Computed values

Within HSE06 with r2SCAN's spin-orbit shift, ZrSe2 on SiH is found to have a calculated bandgap of SiH of 2.91 eV and a calculated bandgap of ZrSe₂ of 1.08 eV. Within HSE06 with r2SCAN's spin-orbit shift, WTeS on HfS2 is found to have a calculated bandgap of HfS₂ of 2.01 eV and a calculated bandgap of WTeS of 1.65 eV.